DFT results

inverse perovskite Ba₃GeO [Pnma]
functional: r2SCAN+rVV10
rms displacement at 298 K (O, a): 0.112 Å
rms displacement at 298 K (O, b): 0.114 Å
rms displacement at 298 K (O, c): 0.114 Å

VCrSc₂O₆ [R3]
functional: r2SCAN+U
rms displacement at 298 K (O, c): 0.074 Å
rms displacement at 298 K (O, perpendicular to c): 0.069 Å

IrPtZnO₆ [P3̄1c]
functional: r²SCAN
rms displacement at 298 K (O, c): 0.088 Å
rms displacement at 298 K (O, perpendicular to c): 0.075 Å

stannite-type InZn₂CuSe₄
functional: r²SCAN
rms displacement at 298 K (Se, c): 0.100 Å
rms displacement at 298 K (Se, perpendicular to c): 0.100 Å

BiCs₄SbCl₁₂ [I4₁/amd]
functional: r2SCAN+rVV10
rms displacement at 298 K (Cs, c): 0.168 Å
rms displacement at 298 K (Cs, perpendicular to c): 0.168 Å
rms displacement at 298 K (Bi, c): 0.131 Å
rms displacement at 298 K (Bi, perpendicular to c): 0.147 Å
rms displacement at 298 K (Sb, c): 0.140 Å
rms displacement at 298 K (Sb, perpendicular to c): 0.141 Å

FeVO₄·H₂O [P1̄]
functional: r2SCAN+U
rms displacement at 298 K (O, a): 0.103 Å
rms displacement at 298 K (O, b): 0.099 Å
rms displacement at 298 K (O, c): 0.116 Å
rms displacement at 298 K (H, a): 0.150 Å
rms displacement at 298 K (H, b): 0.153 Å
rms displacement at 298 K (H, c): 0.250 Å

Zn₃Cs₂O₄ [Ibam]
functional: r²SCAN
rms displacement at 298 K (O, a): 0.097 Å
rms displacement at 298 K (O, b): 0.102 Å
rms displacement at 298 K (O, c): 0.110 Å

TiP-type HfAs [P6₃/mmc]
functional: r²SCAN
rms displacement at 298 K (Hf, c): 0.063 Å
rms displacement at 298 K (Hf, perpendicular to c): 0.075 Å
rms displacement at 298 K (As, c): 0.069 Å
rms displacement at 298 K (As, perpendicular to c): 0.066 Å